First-principles data

## Zn₃BeS₄ (zinc beryllium sulfide) [I-42m, tetragonal]
DFT-r2SCAN results
vibrational entropy (50 K): 16.8 J/(mol K)
vibrational entropy (100 K): 57.6 J/(mol K)
vibrational entropy (200 K): 140.0 J/(mol K)
vibrational entropy (298 K): 204.0 J/(mol K)
vibrational entropy (600 K): 332.0 J/(mol K)
vibrational entropy (1000 K): 432.0 J/(mol K)

## FeV3O8 [Cm]
r²SCAN+U results
vibrational entropy (50 K): 7 J/(mol K)
vibrational entropy (100 K): 38 J/(mol K)
vibrational entropy (200 K): 122 J/(mol K)
vibrational entropy (298 K): 200 J/(mol K)
vibrational entropy (600 K): 376 J/(mol K)
vibrational entropy (1000 K): 521 J/(mol K)

## BiCaMg₂N [P4/mmm, tetragonal]
DFT-PBEsol results
mean linear thermal expansion coefficient at 300 K: 14.83 10⁻⁶/K
mean Grüneisen parameter at 300 K: 1.586
heat capacity at constant pressure at 300 K: 114.10 J/(mol K)
entropy at 298.15 K: 143.65 J/(mol K)

## C12H8S4 [P-1]
r²SCAN+rVV10 results
isochoric heat capacity (50 K): 58 J/(mol K)
isochoric heat capacity (100 K): 103 J/(mol K)
isochoric heat capacity (200 K): 180 J/(mol K)
isochoric heat capacity (298 K): 247 J/(mol K)
isochoric heat capacity (600 K): 396 J/(mol K)
isochoric heat capacity (1000 K): 485 J/(mol K)

## CeIr₂Si (cerium iridium silicide) [I4₁/amd, tetragonal]
DFT-r2SCAN results
energy above hull: 0.0 meV/atom
cohesive energy: 6.81 eV/atom
states at Fermi level: 0.71 per eV per atom
unenhanced Sommerfeld coefficient: 6.72 mJ/(mol K²)
density: 12.49 g/cm³
formation energy with spin-orbit coupling: -1.071 eV/atom

## Zr-Mo-Ir compound ZrMoIr₆ [P4/mmm, tetragonal]
PBEsol+DMFT results
electronic heat capacity coefficient γ: 7.672 mJ/(mol K²)

## Ag₂In₂SeTe₃ [C2, monoclinic]
r²SCAN+rVV10 results
isochoric heat capacity (50 K): 102.4 J/(mol K)
isochoric heat capacity (100 K): 159.2 J/(mol K)
isochoric heat capacity (200 K): 187.2 J/(mol K)
isochoric heat capacity (298 K): 193.6 J/(mol K)
isochoric heat capacity (600 K): 198.4 J/(mol K)
isochoric heat capacity (1000 K): 199.2 J/(mol K)

## Ca5Ge3O11 [P-1]
DFT-r2SCAN results
vibrational entropy (50 K): 23 J/(mol K)
vibrational entropy (100 K): 93 J/(mol K)
vibrational entropy (200 K): 251 J/(mol K)
vibrational entropy (298 K): 384 J/(mol K)
vibrational entropy (600 K): 667 J/(mol K)
vibrational entropy (1000 K): 897 J/(mol K)

## Ba₅Si₃ (barium silicide) [P4/ncc, tetragonal]
DFT-r2SCAN results
energy above hull: 13 meV/atom
cohesive energy: 3.48 eV/atom
states at Fermi level: 0.36 per eV per atom
unenhanced Sommerfeld coefficient: 6.80 mJ/(mol K²)
density: 4.27 g/cm³

## Ti6P2O [C2/m]
PBEsol+DMFT results
electronic heat capacity coefficient γ: 18.846 mJ/(mol K²)

## γ′-NNi₄
DFT-r2SCAN results
energy above hull: 90 meV/atom
states at Fermi level: 0.89 per eV per atom
unenhanced Sommerfeld coefficient: 10.50 mJ/(mol K²)
density: 8.16 g/cm³

## Sc-Zr-Ru compound Sc₂ZrRu₂ [Cmmm, orthorhombic]
DFT-r2SCAN results
energy above hull: 76 meV/atom
cohesive energy: 5.79 eV/atom
states at Fermi level: 0.46 per eV per atom
unenhanced Sommerfeld coefficient: 5.35 mJ/(mol K²)
density: 6.45 g/cm³